Calculated properties

| Formula | Symmetry | Theory | Total magnetic moment [μB per formula unit] |
|---|---|---|---|
| MgHg2Te3 | Imm2 | r2SCAN | 0.00 |